Calculated properties

Task: estimate the r²SCAN+SOC result for MgMn2(BO3)2 (space group R-3).
Answer: magnetocrystalline anisotropy energy per unit volume 0.20 MJ/m³ and magnetic anisotropy energy (MAE) 0.066 meV per magnetic atom

Q: What does r²SCAN+SOC give for Mn2VTe4 (space group C2/m)?
A: The magnetocrystalline anisotropy energy per unit volume is 0.83 MJ/m³, the magnetic anisotropy energy (MAE) is 0.31 meV per magnetic atom, the anisotropy field is 2.9 T, the magnetic hardness parameter is 1.42, the upper limit of the energy product is 103 kJ/m³ and the spin magnetization μ₀M is 0.72 T.